DFT results

Er2(SeO3)3 (space group P-1, No. 2) (temp. 600 K) was studied in r2SCAN meta-GGA, where its phonon frequency at which cumulative κ_lat reaches 50% of the total equals 38 cm^-1 and its phonon frequency at which cumulative κ_lat reaches 90% of the total equals 151 cm^-1.